Computed values

r²SCAN-L gives a carbon interstitial defect in C49 titanium disilicide an interstitial carbon binding energy of -2.38 eV, a V(host + one C atom) − V(host) of 11.3 Å³ and a ΔM_tot of the cell on adding one C atom of 0.00 Bohr magnetons.